{"compound": "orthorhombic bismuth selenide", "space_group": "Fddd", "method": "r²SCAN+D4", "net magnetization [Bohr magnetons per atom]": 0.00}
{"compound": "Ag2ZnSiS4", "space_group": "Pmn21", "method": "HSE06", "calculated maximum gap around the Fermi energy [eV]": 2.510, "calculated electronic gap between occupied and empty levels [eV]": 2.510, "expt.": "Ag2ZnSiS4 (monoclinic, Pc): band gap = 3.28 eV (direct)"}
{"compound": "non-crystalline ZrAlO (atomic ratio Zr:Al:O = 18.2:18.2:63.6)", "system": "cerium at the zirconium position, mean over sites, Fermi level at the valence band's top, against fcc Ce and ω-Zr", "method": "r2SCAN", "remark": "the same calculation in HSE06 failed its lab check; a learned potential made the glass", "formation energy of the +1 charge state [eV]": 0.63, "formation energy of the 0 charge state [eV]": 0.70, "formation energy of the -1 charge state [eV]": 3.25}
{"compound": "cubic titanium orthosilicate", "space_group": "F-43m", "system": "aluminum at the silicon position, in the growth that favours it most", "method": "r²SCAN with HSE06 band edges", "remark": "further charges may be stable", "defect formation energy of the 0 charge state for EF at the valence band edge [eV]": 1.92, "defect formation energy of the -1 charge state for EF at the valence band edge [eV]": 3.67}
{"compound": "rhombohedral HfMo4C5", "space_group": "R-3m", "method": "r2SCAN", "shear modulus [GPa]": 185, "Young's modulus of elasticity [GPa]": 469}
{"compound": "Sr4GeN4", "space_group": "P21/c", "method": "r2SCAN", "rms atomic displacement of strontium per Cartesian direction at 298 K [Å]": 0.092, "rms atomic displacement of germanium per Cartesian direction at 298 K [Å]": 0.074, "rms atomic displacement of nitrogen per Cartesian direction at 298 K [Å]": 0.097}
{"compound": "CsRb2CeI8", "space_group": "P2/m", "method": "r²SCAN+rVV10", "m(Ce) [Bohr magnetons]": 0.18}
{"compound": "non-crystalline SiNO (atomic ratio Si:N:O = 40:40:20)", "system": "interstitial calcium, mean over sites", "method": "HSE06", "remark": "this method missed its lab check in oxides; a learned potential made the glass; only 3 of 6 sites gave a value", "ε_vert(+1→+2) − E_VBM [eV]": 1.38, "vertical defect level below Ec, charge state +1 to +2 [eV]": 3.31, "ε_vert(0→+1) − E_VBM [eV]": 1.33, "vertical defect level below Ec, charge state 0 to +1 [eV]": 3.37}
{"compound": "orthorhombic FePdPt14", "space_group": "Amm2", "method": "r2SCAN", "abs(m_spin) on Fe (SOC) [Bohr magnetons]": 3.58, "abs(m_spin) on Pd (SOC) [Bohr magnetons]": 0.27, "net spin magnetisation including spin-orbit coupling [μB per formula unit]": 6.62}
{"compound": "CaNiAl3", "space_group": "P21/m", "method": "r2SCAN", "absorption cross section per unit volume of a small sphere in water from 400 to 700 nm [μm²/μm³]": 17, "absorption cross section per unit volume of a small sphere in water from 700 to 1350 nm [μm²/μm³]": 5.4}
{"compound": "cubic bismuth platinate", "space_group": "Fd-3m", "system": "platinum self-interstitial", "method": "r²SCAN with HSE06 band edges", "ZPL energy for hole capture by the -3 charge state [eV]": 1.47, "relaxation energy E_rel (hole capture, initial charge -3) [eV]": 0.64, "mean phonon energy ħω for hole capture at q = -3 [meV]": 20, "Huang–Rhys factor (lower bound) for hole capture in the -3 charge state": 31.8, "classical energy barrier for hole capture by multiphonon emission at charge -3 [eV]": 0.27, "emission maximum assuming radiative hole capture by a center of charge -3 [eV]": 0.83}
{"compound": "WGe2/InGaAs2(001) Schottky junction", "method": "r²SCAN with HSE06 band edges", "remark": "this method failed a lab check: a barrier's change between two contacts on one III–V crystal; this method failed a lab check: a barrier's change between two nitrides or other such compounds on Si or Ge", "n-type Schottky barrier height [eV]": 0.0266, "p-type Schottky barrier height [eV]": 0.492}
{"compound": "Sc2IrCoGa4", "space_group": "Amm2", "system": "(010) surface, 10.2 Å film", "method": "vdW-DF3-opt2", "mean density of states in a window of roughly ±0.2 eV centred on EF [states/eV per atom]": 0.784}
{"compound": "trigonal ordered W0.5Mo0.5S2", "space_group": "P-3m1", "system": "n-type conduction", "method": "r²SCAN with spin–orbit coupling", "remark": "The undoped crystal's own electrons and holes change the coefficient by 10 μV/K or more up to 10¹⁸ per cm³ at 900 K, and the second set's often at heavier doping and lower temperature too. Those values hang on the gap, and on giving electrons and holes the same relaxation time. r2SCAN usually makes a gap too narrow. HSE06 gives these bands a gap of 1.33 eV", "Seebeck coefficient at 300 K and a carrier concentration of 1e+18 cm⁻³ [μV/K]": -601, "Seebeck coefficient at 300 K and a carrier concentration of 1e+19 cm⁻³ [μV/K]": -404, "Seebeck coefficient at 300 K and a carrier concentration of 1e+20 cm⁻³ [μV/K]": -215, "Seebeck coefficient at 300 K and a carrier concentration of 1e+21 cm⁻³ [μV/K]": -64}
{"compound": "non-crystalline Sn–Te (15 at.% Sn and 85 at.% Te)", "method": "r²SCAN+rVV10", "remark": "a learned potential made the glass", "specific heat capacity in the harmonic approximation at 500 K [J/(g K)]": 0.196, "specific heat capacity in the harmonic approximation at 600 K [J/(g K)]": 0.196}
{"compound": "Y2MnFe2", "space_group": "Pmmn", "method": "r2SCAN", "electric field gradient Vzz at Y [×10²¹ V/m²]": -6.59, "electric field gradient asymmetry η at the yttrium nucleus": 0.50, "electric field gradient Vzz at Mn [×10²¹ V/m²]": 3.14, "electric field gradient asymmetry η at the manganese nucleus": 0.74, "abs(CQ) for Mn [MHz]": 25.1, "highest Mn NQR frequency [MHz]": 6.92}